Simulation summary

When VAsSiO (Pmma) is calculated with PBEsol, the conventional cell volume (Z = 2) is 107.4 Å³ and the volume per atom is 13.42 Å³.
We ran r2SCAN on Ag1 Pb1 S3 Sc1 (Imm2, orthorhombic) and found that its conventional cell volume (Z = 2) is 273.2 Å³.
We ran PBEsol on Co2Si (P-62m) and found that its conventional cell volume (9 atoms) is 97.87 Å³.
When Cs2 Pt1 Xe2 (I-42d, tetragonal) is calculated with r2SCAN+rVV10, the conventional cell volume is 1105 Å³ and the number of formula units Z is 4.
We ran PBE on Fe4SbAs (F-43m) and found that its conventional cell volume is 1417 Å³, its number of formula units Z is 16 and its volume per atom is 14.76 Å³.
We ran r2SCAN+U on NiSc3O6 (R-3) and found that its conventional cell volume (hexagonal axes) is 673.8 Å³, its number of atoms in the cell is 60 and its volume per atom is 11.23 Å³.
We ran r2SCAN+rVV10 on C1 In2 Nb2 (P6_3/mmc, hexagonal) and found that its conventional cell volume (Z = 2) is 176.0 Å³.
We ran r2SCAN+D3(BJ) on YScO3 (R3c) and found that its conventional cell volume (hexagonal axes, Z = 6) is 381.2 Å³ and its volume per atom is 12.71 Å³.
We ran PET-OMat-S (machine-learned potential) on Al2 Pt1 (I4/mmm, tetragonal) and found that its conventional cell volume (6 atoms) is 91.90 Å³.
We ran r2SCAN on Pt (Fm-3m) and found that its conventional cell volume (4 atoms) is 61.31 Å³.
When Nb6 Zr1 (R-3m, rhombohedral) is calculated with r2SCAN, the conventional cell volume (hexagonal axes) is 391.4 Å³ and the number of formula units Z is 3.
We ran PET-MAD-S 1.6 (machine-learned potential) on Ge1 Sc2 Se2 Te2 (Imm2, orthorhombic) and found that its conventional cell volume is 373.0 Å³ and its number of atoms in the cell is 14.
We ran PET-OMat-S (machine-learned potential) on Al1 Ga4 In1 Ni6 (I4/mmm, tetragonal) and found that its conventional cell volume is 308.7 Å³, its number of formula units Z is 2 and its volume per atom is 12.86 Å³.
When Au1 Sb2 Sn2 (Aea2, orthorhombic) is calculated with PBEsol, the conventional cell volume (20 atoms) is 507.7 Å³ and the volume per atom is 25.38 Å³.
When Mn1 S4 Y2 (Cmc2_1, orthorhombic) is calculated with r2SCAN, the conventional cell volume is 604.0 Å³ and the number of atoms in the cell is 28.
When Y3Fe5O12 (Ia-3d) is calculated with revPBE, the conventional cell volume is 1958 Å³ and the number of atoms in the cell is 160.